DFT results

r2SCAN predicts that orthorhombic barium iridium oxide (Ba₂IrO₅) [Pnma, orthorhombic] has an E_hull of 0.0 meV atom⁻¹, a cohesive energy of the solid of 5.24 eV atom⁻¹, a density of 7.53 g cm⁻³ and an energy of formation including the spin-orbit interaction of -2.076 eV atom⁻¹.
r2SCAN gives orthorhombic cesium radium bismuth oxide (CsRa₂BiO₅) [Immm, orthorhombic] an E_hull of 0.0 meV atom⁻¹, a cohesive energy of the solid of 4.21 eV atom⁻¹, a density of 7.87 g cm⁻³ and an energy of formation including the spin-orbit interaction of -1.924 eV atom⁻¹.
r2SCAN gives orthorhombic potassium lithium chromium hydride (KLi₂CrH₆) [Pnnm, orthorhombic] an E_hull of 50 meV atom⁻¹, a cohesive energy of the solid of 2.43 eV atom⁻¹ and a density of 1.74 g cm⁻³.
r²SCAN+rVV10 predicts that monoclinic cesium lanthanum promethium telluride (Cs₃LaPm₂Te₆) [C2/m, monoclinic] (remark: 4f levels left out) has an E_hull of 1 meV atom⁻¹, a density of 5.33 g cm⁻³ and an energy of formation including the spin-orbit interaction of -1.696 eV atom⁻¹.
r²SCAN+U predicts that tetragonal thallium vanadium oxide (Tl₂V₅O₁₃) [I4mm, tetragonal] has an E_hull of 9 meV atom⁻¹, a density of 4.45 g cm⁻³ and an energy of formation including the spin-orbit interaction of -2.153 eV atom⁻¹.
r2SCAN predicts that orthorhombic mercury zinc oxide (HgZnO₂) [Pna2₁, orthorhombic] has an E_hull of 87 meV atom⁻¹, a cohesive energy of the solid of 2.84 eV atom⁻¹, a density of 7.80 g cm⁻³ and an energy of formation including the spin-orbit interaction of -0.936 eV atom⁻¹.
r²SCAN+U+rVV10 gives orthorhombic copper germanate an E_hull of 43 meV atom⁻¹ and a density of 5.26 g cm⁻³. As measured, CuGeO3 (Pmma) has a density of 5.11 g/cm³.
r²SCAN+U+rVV10 predicts that NH4CoPO4·H2O [Pmn21] has an E_hull of 0.0 meV atom⁻¹ and a density of 2.72 g cm⁻³. In experiments on it, the density is 2.66 g/cm³ (orthorhombic).
r2SCAN predicts that PdAs2O6 [Pmna] has an E_hull of 62 meV atom⁻¹, a cohesive energy of the solid of 4.02 eV atom⁻¹ and a density of 4.35 g cm⁻³.
r²SCAN+rVV10 predicts that monoclinic strontium mercury rhenium oxide (SrHgRe₂O₈) [C2/m, monoclinic] has an E_hull of 93 meV atom⁻¹, a cohesive energy of the solid of 5.38 eV atom⁻¹, a density of 4.96 g cm⁻³ and an energy of formation including the spin-orbit interaction of -1.903 eV atom⁻¹.
r²SCAN+U predicts that tetragonal lithium manganese(III) oxide has an E_hull of 17 meV atom⁻¹ and a density of 4.22 g cm⁻³. Experiment gives LiMnO2 (orthorhombic, Pmmn) a density of 4.2 g/cm³.
r²SCAN+rVV10 predicts that orthorhombic sodium lithium zinc bromide (Na₂LiZnBr₅) [Cmc2₁, orthorhombic] has an E_hull of 37 meV atom⁻¹, a cohesive energy of the solid of 2.93 eV atom⁻¹ and a density of 3.78 g cm⁻³.